RuTeTi (No. 216)
functional: r2SCAN
rigidity modulus: 59.5 GPa
modulus of elasticity in tension: 159 GPa
negative ratio of transverse to axial strain: 0.33
ρ_calc: 8.08 g cm⁻³
bulk modulus: 158 GPa
universal anisotropy factor AU: 0.01

V9Zn (No. 65)
functional: r2SCAN
rigidity modulus: 23 GPa
modulus of elasticity in tension: 65 GPa

VBe2C2 (P-3m1)
functional: r2SCAN
rigidity modulus: 230 GPa
modulus of elasticity in tension: 522 GPa

Ag6AuMg (No. 123)
functional: r2SCAN
rigidity modulus: 29.0 GPa
modulus of elasticity in tension: 79.4 GPa
negative ratio of transverse to axial strain: 0.37
ρ_calc: 10.4 g cm⁻³
bulk modulus: 101 GPa
universal anisotropy factor AU: 1.9

Ca8Mg2Cu (C2/m)
functional: r2SCAN
rigidity modulus: 9.2 GPa
modulus of elasticity in tension: 24.1 GPa
negative ratio of transverse to axial strain: 0.32
ρ_calc: 1.88 g cm⁻³
bulk modulus: 22.1 GPa
universal anisotropy factor AU: 0.79

F6InSc (No. 148)
functional: r2SCAN
rigidity modulus: 22.7 GPa
modulus of elasticity in tension: 42.7 GPa
negative ratio of transverse to axial strain: -0.06
ρ_calc: 3.72 g cm⁻³
bulk modulus: 7.9 GPa
universal anisotropy factor AU: 6.1

Ca3In2Ni4 (No. 12)
functional: r2SCAN
rigidity modulus: 23.6 GPa
modulus of elasticity in tension: 63.4 GPa
negative ratio of transverse to axial strain: 0.34
ρ_calc: 5.30 g cm⁻³
bulk modulus: 64.1 GPa
universal anisotropy factor AU: 0.79

Ag3Ca4Rh (No. 166)
functional: r2SCAN
rigidity modulus: 21.0 GPa
modulus of elasticity in tension: 54.8 GPa
negative ratio of transverse to axial strain: 0.31
ρ_calc: 5.17 g cm⁻³
bulk modulus: 47.2 GPa
universal anisotropy factor AU: 0.06

O9Pb3Ti2Zr (No. 25)
functional: r2SCAN
rigidity modulus: 44 GPa
modulus of elasticity in tension: 113 GPa

Ruddlesden–Popper O10Ru3Sr4 (No. 64)
functional: r2SCAN
rigidity modulus: 67 GPa

MoTi2Tl (No. 123)
functional: LDA
rigidity modulus: 58 GPa
modulus of elasticity in tension: 155 GPa

CuGa8Mg2 (No. 123)
functional: r2SCAN
rigidity modulus: 12.4 GPa
modulus of elasticity in tension: 34.9 GPa
negative ratio of transverse to axial strain: 0.41
ρ_calc: 5.84 g cm⁻³
bulk modulus: 63.5 GPa
universal anisotropy factor AU: 0.91